{"compound": "ErIrBe4", "space_group": "#216", "system": "element: Ir", "method": "r2SCAN, harmonic", "upper edge divided by lower edge of the lowest-frequency gap in the r2SCAN phonon spectrum (set to 1 without a gap)": 1.85, "ZPVE (r²SCAN) [meV/atom]": 65.5, "harmonic vibrational entropy at 298 K from r2SCAN [J/(mol K)]": 121.2, "average vibrational frequency of Ir (r2SCAN) [cm⁻¹]": 106, "⟨F⟩_Ir (r²SCAN) [N/m]": 148, "r2SCAN rms vibrational amplitude of Ir per Cartesian direction at 0 K [Å]": 0.0312}
{"compound": "shandite-type Pd3Pb2S2", "method": "r²SCAN", "energy above the convex hull [meV/atom]": 9, "crystal binding energy relative to isolated atoms [eV/atom]": 3.89, "density of states at the Fermi level [per eV per atom]": 0.26, "bare Sommerfeld coefficient [mJ/(mol K²)]": 4.27, "ρ [g cm⁻³]": 9.09, "formation enthalpy with spin-orbit coupling [eV/atom]": -0.442, "measured": "Pd3Pb2S2 (laflammeite, monoclinic): density 9.41 g/cm³ (natural mineral, calculated from X-ray cell)"}
{"compound": "Sc4Ru7Ge6", "space_group": "#229", "method": "r²SCAN", "energy above the convex hull [meV/atom]": 12, "crystal binding energy relative to isolated atoms [eV/atom]": 5.56, "density of states at the Fermi level [per eV per atom]": 0.67, "bare Sommerfeld coefficient [mJ/(mol K²)]": 26.7, "ρ [g cm⁻³]": 8.24}
{"compound": "HfZrTiNi2Pd2As4", "space_group": "#6", "method": "r²SCAN", "energy above the convex hull [meV/atom]": 20, "crystal binding energy relative to isolated atoms [eV/atom]": 4.98, "density of states at the Fermi level [per eV per atom]": 0.13, "bare Sommerfeld coefficient [mJ/(mol K²)]": 3.4, "ρ [g cm⁻³]": 8.70, "formation enthalpy with spin-orbit coupling [eV/atom]": -0.821}
{"compound": "MnAsO4", "space_group": "P21/c", "method": "r2SCAN+U", "phonon entropy Sph(50 K) [J/(mol K)]": 6.0, "phonon entropy Sph(100 K) [J/(mol K)]": 25.2, "phonon entropy Sph(200 K) [J/(mol K)]": 68.4, "phonon entropy Sph(298 K) [J/(mol K)]": 106.2, "phonon entropy Sph(600 K) [J/(mol K)]": 191.4, "phonon entropy Sph(1000 K) [J/(mol K)]": 263.4}
{"compound": "SrCr6Ge6", "space_group": "#38", "method": "r²SCAN", "energy above the convex hull [meV/atom]": 40, "crystal binding energy relative to isolated atoms [eV/atom]": 3.64, "density of states at the Fermi level [per eV per atom]": 0.31, "bare Sommerfeld coefficient [mJ/(mol K²)]": 9.5, "ρ [g cm⁻³]": 6.42}
{"compound": "Fe2Pt8In", "space_group": "#12", "method": "r²SCAN", "energy above the convex hull [meV/atom]": 55, "crystal binding energy relative to isolated atoms [eV/atom]": 5.50, "density of states at the Fermi level [per eV per atom]": 0.63, "bare Sommerfeld coefficient [mJ/(mol K²)]": 16.4, "ρ [g cm⁻³]": 17.69, "formation enthalpy with spin-orbit coupling [eV/atom]": -0.278}
{"compound": "RbC4N5", "space_group": "#14", "method": "r²SCAN", "phonon entropy Sph(50 K) [J/(mol K)]": 37, "phonon entropy Sph(100 K) [J/(mol K)]": 86, "phonon entropy Sph(200 K) [J/(mol K)]": 157, "phonon entropy Sph(298 K) [J/(mol K)]": 210, "phonon entropy Sph(600 K) [J/(mol K)]": 328, "phonon entropy Sph(1000 K) [J/(mol K)]": 435}
{"compound": "Ti2Ta3Nb2", "space_group": "#12", "method": "r²SCAN", "energy above the convex hull [meV/atom]": 43, "crystal binding energy relative to isolated atoms [eV/atom]": 6.55, "density of states at the Fermi level [per eV per atom]": 1.42, "bare Sommerfeld coefficient [mJ/(mol K²)]": 23.52, "ρ [g cm⁻³]": 11.01, "formation enthalpy with spin-orbit coupling [eV/atom]": 0.034}
{"compound": "Mn2Pd6Pt", "space_group": "#12", "method": "r²SCAN", "energy above the convex hull [meV/atom]": 12, "crystal binding energy relative to isolated atoms [eV/atom]": 4.42, "density of states at the Fermi level [per eV per atom]": 0.84, "bare Sommerfeld coefficient [mJ/(mol K²)]": 17.82, "ρ [g cm⁻³]": 11.69, "formation enthalpy with spin-orbit coupling [eV/atom]": -0.336}
{"compound": "V12ZnGe3", "space_group": "Pmmm", "method": "r²SCAN", "energy above the convex hull [meV/atom]": 19, "crystal binding energy relative to isolated atoms [eV/atom]": 4.61, "density of states at the Fermi level [per eV per atom]": 1.01, "bare Sommerfeld coefficient [mJ/(mol K²)]": 37.9, "ρ [g cm⁻³]": 6.89}
{"compound": "NiPtCu", "space_group": "#107", "method": "r²SCAN", "energy above the convex hull [meV/atom]": 87, "crystal binding energy relative to isolated atoms [eV/atom]": 4.79, "density of states at the Fermi level [per eV per atom]": 0.93, "bare Sommerfeld coefficient [mJ/(mol K²)]": 6.60, "ρ [g cm⁻³]": 13.97, "formation enthalpy with spin-orbit coupling [eV/atom]": -0.045}